Ni2Cu3Ag3Al2 (space group Pm, No. 6) was studied in EAM (force field), where its volume equals 14.5 Å³ per atom. Within r2SCAN meta-GGA, PbCu(CO3)2 (space group P-1, No. 2) is found to have a mean electron effective mass of 15.00 electron masses. Within r2SCAN, against HSE06's band edges, lithium incorporated on the lead sublattice (Li_Pb) in antiferroelectric lead zirconate is found to have a defect's acceptor level, above the valence-band top of 0.35 eV and a defect's deepest level, from the nearer band edge of 0.35 eV. Within r2SCAN meta-GGA, HfTaNb (space group I4mm, No. 107) is found to have a volume of 19.4 Å³ per atom. La5Pd (space group Cmmm, No. 65) was studied in r2SCAN meta-GGA, where its colour CIELAB (L*) equals 86, its colour CIELAB (a*) equals -2, its colour CIELAB (b*) equals 5 and its colour CIELAB (C*) equals 5. Within r2SCAN shifted to the HSE06 gap, LiBr·H2O (space group Cmcm, No. 63) is found to have a refractive index at 589 nm (along a) of 1.73, a refractive index at 589 nm (along b) of 1.70 and a refractive index at 589 nm (along c) of 1.71. Within r2SCAN+rVV10, ZrIr3 (111)/trigonal GeO2 (10-10) is found to have a shortest distance across of 2.10 Å. LaPrZr2O7 (space group Imma, No. 74) was studied in r2SCAN shifted to the HSE06 gap, where its refractive index at long wavelengths equals 2.03, its electronic permittivity equals 4.11, its refractive index at 589 nm equals 2.07, its birefringence at long wavelengths equals 0.001, its birefringence at 589 nm equals 0.001 and its Abbe number equals 40. Within r2SCAN with spin–orbit coupling, Ag5InF8 (space group C2/m, No. 12) (remark: The undoped crystal's own electrons and holes change the coefficient by 10 μV/K or more up to 10¹⁸ per cm³ at 600 K and up to 10²⁰ at 900 K, and the second set's often at heavier doping and lower temperature too. Those values, of which some even have their sign reversed, hang on the gap, and on giving electrons and holes the same relaxation time. r2SCAN usually makes a gap too narrow. HSE06 gives these bands a gap of 2.23 eV; The holes are so heavy that they may hop rather than move in bands, which the calculation assumes) is found to have a undoped Seebeck coefficient with scattering by density of states (600 K) of -645 μV/K and a undoped Seebeck coefficient with scattering by density of states (900 K) of -420 μV/K. Ti2NiIrCu2Al2 (space group P-4m2) was studied in r2SCAN meta-GGA, where its permittivity at 633 nm (ε1) equals 2.7 and its permittivity at 633 nm (ε2) equals 22. Within r2SCAN meta-GGA, Ba6PtAu2S (space group R3, No. 146) is found to have a formation energy of -0.96 eV per atom. Ta5Nb4V (space group P4/mmm, No. 123) was studied in r2SCAN meta-GGA, where its plasma frequency equals 5.69 eV, its rms Fermi velocity equals 4.23 ×10⁵ m/s, its resistivity times mean free path equals 6.91 ×10⁻¹⁶ Ω m², its lowest plasma frequency equals 3.82 eV, its highest plasma frequency equals 6.42 eV and its resistivity times mean free path along best axis equals 5.44 ×10⁻¹⁶ Ω m².